Simulation summary

With EAM (force field), we obtain for B20 PtAl a unit cell volume of 122.5 Å³ and a number of atoms in the cell of 8.